First-principles data

LAK run on Mg3ZnSe3Te (space group Cm) (remark: doubtful: it includes the strain energy of another functional's geometry) finished: ΔEf = -1.16 eV atom⁻¹
r2SCAN+rVV10 run on Rb2NaZnCl5 (space group Cmc21) finished: ΔEf = -1.97 eV atom⁻¹
DFT-r2SCAN run on YCuSn (space group No. 186) finished: ΔEf = -0.69 eV atom⁻¹
DFT-r2SCAN run on GdScGe (space group No. 139) finished: ΔEf = -0.85 eV atom⁻¹